* Bi2O2(SO3) (Pc): derived from HSE06, and from the study of self-trapping (r2SCAN+rVV10, with the carrier's self-interaction removed), with any spin-orbit correction calculated band gap (including any spin-orbit correction) minus the self-trapped electron level depth 0.93 eV
* Mg3WO6 (P2_1/c): derived from HSE06, and from the study of self-trapping (r2SCAN+rVV10, with the carrier's self-interaction removed), with any spin-orbit correction calculated band gap (including any spin-orbit correction) minus the self-trapped electron level depth 2.96 eV